r²SCAN with HSE06's shift predicts that amorphous Si64Al28P8 oxide (remark: a learned potential made the glass) has a calculated E_Tauc of 6.770 eV and a RI at 633 nm of 1.519.

r²SCAN with HSE06's shift gives lanthanum hafnium aluminum oxide glass (Hf/(La+Hf+Al) = 0.32, Al/(La+Hf+Al) = 0.19) (remark: a learned potential made the glass) a calculated E_Tauc of 5.489 eV and a RI at 633 nm of 1.997.

r²SCAN with HSE06's shift predicts that tantalum tellurium oxide glass (Te/(Ta+Te) = 0.31) (remark: a learned potential made the glass) has a calculated E_Tauc of 4.326 eV and a RI at 633 nm of 2.105.

r²SCAN with HSE06's shift predicts that SiCaBON glass (27.3 at.% Si, 10.8 at.% Ca, 5.2 at.% B, 23.2 at.% O and 33.4 at.% N) (remark: a learned potential made the glass) has a calculated E_Tauc of 4.831 eV and a RI at 633 nm of 1.841.

r²SCAN with HSE06's shift predicts that Ge–As–P–Te glass (36 at.% Ge, 27 at.% As, 7 at.% P and 30 at.% Te) (remark: a learned potential made the glass; this method failed a lab check: Tauc gap, between like materials) has a calculated E_Tauc of 0.553 eV.

r²SCAN with HSE06's shift gives amorphous Si56Al37Zr7 oxynitride with 6% N (remark: a learned potential made the glass) a calculated E_Tauc of 5.659 eV and a RI at 633 nm of 1.644.

r²SCAN with HSE06's shift predicts that (Zr0.95Hf0.05)O2 glass (remark: a learned potential made the glass) has a calculated E_Tauc of 5.06 eV and a RI at 633 nm of 2.199.

r²SCAN with HSE06's shift gives hafnium tantalum oxide glass (Ta/(Hf+Ta) = 0.32) (remark: a learned potential made the glass) a calculated E_Tauc of 4.878 eV and a RI at 633 nm of 2.117.

r²SCAN with HSE06's shift predicts that amorphous Ge40Sb20Se40 (remark: a learned potential made the glass; this method failed a lab check: Tauc gap, between like materials) has a calculated E_Tauc of 0.579 eV.

r²SCAN with HSE06's shift gives aluminum silicon calcium boron oxide glass (Si/(Al+Si+Ca+B) = 0.26, Ca/(Al+Si+Ca+B) = 0.24, B/(Al+Si+Ca+B) = 0.09) (remark: a learned potential made the glass) a calculated E_Tauc of 6.268 eV and a RI at 633 nm of 1.606.

r²SCAN with HSE06's shift gives amorphous Si85Ge15 oxide (remark: a learned potential made the glass) a calculated E_Tauc of 6.304 eV and a RI at 633 nm of 1.491.

r²SCAN with HSE06's shift gives SiAlON glass (27.7 at.% Si, 9.2 at.% Al, 50.4 at.% O and 12.6 at.% N) (remark: a learned potential made the glass) a calculated E_Tauc of 6.06 eV and a RI at 633 nm of 1.577.